Formula, Symmetry, Case, Functional, Result
CaCu2(P2O7)2, P-1, -, r²SCAN, mean atomic volume 13 A^3/atom
Cd3Mg4S6Se, R3m, -, GGA-PBEsol, ΔE_f -1.1 eV/atom
yttrium orthoscandate (YScO3), Imma, 15 GPa, r²SCAN, longest Sc bond length in the first coordination shell 2.082 angstrom; volume change -7.523 %
Mg2SnSiAs4, I-4, "vanadium incorporated on the Sn sublattice, in the growth environment that most promotes this defect", r2SCAN+rVV10 with HSE06 band edges, E_form at the VBM (q = +1) 1.41 eV; E_form at the VBM (q = 0) 1.56 eV; E_form at the VBM (q = -1) 2.40 eV; E_form at the VBM (q = -2) 4.60 eV
manganese orthoarsenate (Mn3(AsO4)2), P2_1/c, -, derived from the RPA on the spins' coupling (on r2SCAN+U's orbitals), ΔE_RPA = E(FM) − E(lowest antiparallel order) 14 meV per magnetic atom
scandium metaphosphate (ScP3O9), Cc, -, r²SCAN, ΔE_f -2.7 eV/atom
TiTa6Rh, Amm2, -, r²SCAN, bulk modulus B_0 202 GPa
CsNa2CuO2, Pnnm, -, r²SCAN, distance to the convex hull 3 meV/atom; cohesive energy 3.28 eV/atom; D_calc 4.03 g/cc
3R-copper scandium oxide, -, "Cu interstitial, in the growth environment that most promotes this defect", r2SCAN with HSE06 band edges, energy of defect formation with the Fermi level at the gap centre 2.23 eV
CsTl2UCl6, R3, -, r2SCAN+U, number of electrons in occupied 5f states per U atom 3.2; centre of gravity of the occupied U 5f states with respect to the top of the valence band -0.08 eV; number of electrons in occupied 3p states per Cl atom 5.5; centre of gravity of the occupied Cl 3p states with respect to the top of the valence band -3.98 eV
ThNi2B2C, I4/mmm, -, r²SCAN, absolute value of eQV_zz/h at the nickel nucleus 11.2 MHz; frequency of the uppermost Ni NQR line 5.58 MHz; main component V_zz of the EFG tensor at B -1.02 ×10²¹ V/m²; asymmetry parameter of the electric field gradient at B 0.00; absolute value of eQV_zz/h at the boron nucleus 1.00 MHz; frequency of the uppermost B NQR line 0.500 MHz
AgCd3Hf3F20, P6_3/m, -, r²SCAN, energy separation to the next valence band of the same spin 0.18 eV